Calculated properties

## SrScAu₂Ga₂ [No. 164]
HSE06 results
cell volume: 131.1 Å³
number of atoms in the cell: 6
volume per atom: 21.85 Å³